Within r2SCAN, monoclinic Sr<sub>2</sub>Pt<sub>2</sub>Au in C2/c is found to have a strontium electric field gradient (V<sub>zz</sub>) of 5.27 ×10²¹ V/m², a η<sub>Q</sub>(Sr) of 0.58, an absolute value of eQV_zz/h at the strontium nucleus of 38.9 MHz and a highest Sr NQR frequency of 6.31 MHz.